When Ti4V2CN in P-3m1 is calculated with PBEsol, the unit cell volume (8 atoms) is 101.4 Å³.

We ran MACE-MPA-0+D3(BJ) (machine-learned potential) on K3Mo2Cl9 in P63/mmc and found that its unit cell volume is 727.0 Å³ and its number of atoms in the cell is 28.